Computed values

PdSb (space group Cmcm) | PBEsol | cell volume (8 atoms): 161.2 Å³
AsAuCs2 (space group Cmcm) | PBEsol | unit cell volume (Z = 4): 560.5 Å³ | volume per atom: 35.03 Å³
C2RuSc (space group P4/nmm) | PBEsol | volume of the unit cell (8 atoms): 91.96 Å³ | volume per atom: 11.49 Å³
hexagonal CW | PBEsol | unit cell volume: 20.57 Å³ | number of formula units Z: 1
S7TeTi3W (space group Pm) | rev-vdW-DF2 | unit-cell volume: 236.3 Å³ | number of atoms in the cell: 12
CMoNTi (space group R3m) | PBEsol | conventional cell volume (hexagonal axes, Z = 3): 117.4 Å³ | volume per atom: 9.783 Å³
zinc blende BeTe | PBE | conventional cell volume (Z = 4): 181.9 Å³
LaO12Ti7 (space group Im-3) | MACE-MPA-0 (machine-learned potential) | unit-cell volume: 446.0 Å³ | number of formula units Z: 2 | volume per atom: 11.15 Å³